Calculated properties

orthorhombic Co3Ag in Pmmn
functional: PBEsol+DMFT
electronic heat capacity coefficient γ: 199.40 mJ/(mol K²)

tetragonal Sc5Zn4Al in P4/mmm
functional: r²SCAN
energy above hull: 0.0 meV/atom
cohesive energy: 3.39 eV/atom
states at Fermi level: 0.67 per eV per atom
unenhanced Sommerfeld coefficient: 15.8 mJ/(mol K²)
density: 4.58 g/cm³

monoclinic PdAuTeO6 in C2/c
functional: r²SCAN
isochoric heat capacity (50 K): 28.8 J/(mol K)
isochoric heat capacity (100 K): 68.4 J/(mol K)
isochoric heat capacity (200 K): 131.4 J/(mol K)
isochoric heat capacity (298 K): 168.3 J/(mol K)
isochoric heat capacity (600 K): 207.0 J/(mol K)
isochoric heat capacity (1000 K): 217.8 J/(mol K)

CaCo4Sn12 in Im-3
functional: r²SCAN
energy above hull: 141 meV/atom
cohesive energy: 3.49 eV/atom
states at Fermi level: 0.54 per eV per atom
unenhanced Sommerfeld coefficient: 21.4 mJ/(mol K²)
density: 7.28 g/cm³
formation energy with spin-orbit coupling: 0.044 eV/atom